compound; space group; functional; result
Be2 Cl8 Na1 Tl3; P-3m1, No. 164; r²SCAN+rVV10; "modulus of the beryllium nuclear quadrupole coupling e²Qq/h 0.237 MHz; position of the highest-frequency peak in the beryllium NQR spectrum 0.119 MHz"
Tl-2212 (Tl2Ba2CaCu2O8); -; HSE06; electron effective mass m* 1.40 m_e